According to PBE+D3(BJ), a sheet of CdCl2 in R-3m (3 layers) has an energy of cleavage of 0.20 J m⁻². According to PBE+D3(BJ), an ultrathin sheet of zirconium titanium tin sulfide (ZrTiSn2S8) in P2 (layer count 2) has an energy of cleavage of 0.38 J m⁻². At the PET-OMat-S+D3(BJ) (machine-learned potential) level, a sheet of delta-GaSe in P63mc (1 layer) shows an energy of cleavage of 0.29 J m⁻². At the PET-MAD-S 1.6+D3(BJ) (machine-learned potential) level, an ultrathin sheet of Janus SSeSn in P3m1 (layer count 5) shows an energy of cleavage of 0.31 J m⁻². At the MACE-MPA-0+D3(BJ) (machine-learned potential) level, an ultrathin sheet of MoS2Se2W in Pm (layer count 2) shows an energy of cleavage of 0.52 J m⁻². At the PBE+D3(BJ) level, an ultrathin sheet of SSeTi in P63mc (layer count 3) shows an energy of cleavage of 0.52 J m⁻². At the PBE+D3(BJ) level, an ultrathin sheet of Pt2Se3Te in P3m1 (layer count 2) shows an energy of cleavage of 0.82 J m⁻². According to rev-vdW-DF2, an ultrathin sheet of alpha-germanium selenide in Pnma (1-layer slab) (remark: doubtful) has an energy of cleavage of 0.46 J m⁻². According to PET-OMAD-S+D3(BJ) (machine-learned potential), an ultrathin sheet of tungsten molybdenum sulfide (WMo2S6) in Cm (layer count 4) has an energy of cleavage of 0.93 J m⁻². At the PBE+D3(BJ) level, a sheet of Hf3ZrSSe7 in Cm (1 layer) shows an energy of cleavage of 0.44 J m⁻². At the rev-vdW-DF2 level, a sheet of ScGe2SbS5 in P3m1 (1 layer) shows an energy of cleavage of 0.37 J m⁻². At the PBE+D3(BJ) level, an ultrathin sheet of Nb2SSe7Ta2 in Cm (1-layer slab) shows an energy of cleavage of 0.56 J m⁻². According to PBE+D3(BJ), an ultrathin sheet of MoSSe in P-3m1 (layer count 5) has an energy of cleavage of 0.57 J m⁻². At the optB88-vdW level, an ultrathin sheet of Sb2Se2Te in R3m (1-layer slab) (remark: doubtful: it includes the strain energy of another functional's geometry) shows an energy of cleavage of 0.38 J m⁻². At the PBE+D3(BJ) level, a sheet of BiSbSeTe2 in P21/m (2 layers) shows an energy of cleavage of 0.43 J m⁻². According to r2SCAN+D3(BJ), an ultrathin sheet of 10H-lead iodide (layer count 3) has an energy of cleavage of 0.17 J m⁻². At the rev-vdW-DF2 level, a sheet of O1-NiO2 in P-3m1 (3 layers) shows an energy of cleavage of 0.31 J m⁻². According to PBE+D3(BJ), an ultrathin sheet of hafnium vanadium selenide (HfVSe4) in C2/m (layer count 2) has an energy of cleavage of 0.51 J m⁻². According to DFT (LDA), an ultrathin sheet of alpha-titanium nitride bromide in Pmmn (1-layer slab) has an energy of cleavage of 0.15 J m⁻². At the PBE+D3(BJ) level, a sheet of α-SnO in P4/nmm (3 layers) shows an energy of cleavage of 0.58 J m⁻². At the PET-MAD-S 1.6+D3(BJ) (machine-learned potential) level, a sheet of GaAlTe2 in P3m1 (3 layers) shows an energy of cleavage of 0.26 J m⁻². At the PET-OMat-S+D3(BJ) (machine-learned potential) level, an ultrathin sheet of 2H-tin disulfide in P-3m1 (layer count 4) shows an energy of cleavage of 0.33 J m⁻². According to r2SCAN+rVV10, an ultrathin sheet of boron nitride (BN) in P-6m2 (layer count 2) has an energy of cleavage of 0.40 J m⁻². According to PBE+D3(BJ), a sheet of tetragonal BiOI in P4/nmm (3 layers) has an energy of cleavage of 0.32 J m⁻². According to PBE+D3(BJ), an ultrathin sheet of 4H-cadmium iodide in P63mc (layer count 3) has an energy of cleavage of 0.23 J m⁻². According to r2SCAN+D3(BJ), an ultrathin sheet of Sb2SeTe2 in R3m (layer count 2) has an energy of cleavage of 0.38 J m⁻². At the rev-vdW-DF2 level, an ultrathin sheet of β-H2NiO2 (1-layer slab) shows an energy of cleavage of 0.54 J m⁻². At the PBE+D3(BJ) level, an ultrathin sheet of In2Sb2Se3Te3 in Cm (1-layer slab) shows an energy of cleavage of 0.42 J m⁻². At the PBE+D3(BJ) level, a sheet of TlGaGe2Te2 in R3m (2 layers) shows an energy of cleavage of 0.35 J m⁻². According to optB88-vdW, an ultrathin sheet of S3SeW2 in Cm (1-layer slab) has an energy of cleavage of 0.46 J m⁻². At the PBE+D3(BJ) level, an ultrathin sheet of NbS5Se3W3 in Cm (1-layer slab) shows an energy of cleavage of 0.61 J m⁻². According to PBE+D3(BJ), a sheet of InAlSe2Te in Cm (2 layers) has an energy of cleavage of 0.32 J m⁻².